Within PBEsol, Mg2FePN4 (space group Fmm2) is found to have a unit cell volume of 351.0 Å³ and a number of formula units Z of 4.